Simulation summary

Compound	Space group	System	Functional	Remark	Result
triclinic Bi3NbO7(001)	No. 2	-	r2SCAN	-	surface energy 0.6 J/m2
hexagonal PdAl3	No. 194	-	PBEsol	-	magnetic moment 0.0 μB/atom
trigonal PdC	No. 147	-	r²SCAN+rVV10	-	formation energy 0.1 eV/atom
orthorhombic CaAg2GeSe4	No. 23	holes	r²SCAN+SOC	The undoped crystal's own electrons and holes change the coefficient by 10 μV/K or more up to 10¹⁸ per cm³ at 300 K, up to 10¹⁹ at 600 K and up to 10¹⁹ at 900 K, and the second set's often at heavier doping and lower temperature too. Those values hang on the gap, and on giving electrons and holes the same relaxation time. r2SCAN usually makes a gap too narrow. HSE06 gives these bands a gap of 0.63 eV	Seebeck coefficient at 300 K (doping 1e+18 per cm³) 347 μV/K; Seebeck coefficient at 300 K (doping 1e+19 per cm³) 190 μV/K; Seebeck coefficient at 300 K (doping 1e+20 per cm³) 59 μV/K
Zr3Rh2	P4/mmm	-	r2SCAN	-	mean Bader charge (Zr) 1.09 e; mean Bader charge (Rh) -1.61 e
tetragonal AlGaAs2(100) [zincblende (110)] deposited on tetragonal AlInAs2(100) [zincblende (110)]	-	-	r²SCAN+rVV10 with HSE06 band edges	not checked against measurements	valence offset (film less substrate) -0.14 eV; conduction offset (film less substrate) 0.22 eV
triclinic NaAsTeO5	No. 2	-	HSE06	-	calculated least direct gap 4.65 eV; calculated band gap with spin-orbit coupling 4.59 eV; calculated least direct gap with spin-orbit coupling 4.62 eV
CuMgO2	I41/amd	-	HSE06	-	calculated band gap 3.7 eV